With DFT (PBEsol), we obtain for an equimolar mixed monolayer of CN, F and P chemisorbed on C-terminated 3C-SiC(111) strained by −1% a reaction energy for surface grafting of 0.595 eV per site. Calculations on the Ge(111) surface with 2/3 ML CF3 and 1/3 ML P with DFT (PBEsol) yield a reaction energy for surface grafting of 0.674 eV per site. Calculations on Si(111) with mixed H/I/SiH3 termination (1/3 ML each) under −2.5% strain with DFT (PBEsol) yield a reaction energy for surface grafting of -0.298 eV per site. With LDA, we obtain for Si-face 3C-SiC(111) terminated with 2/3 H and 1/3 OH under −1% strain a reaction energy for surface grafting of -0.296 eV per site.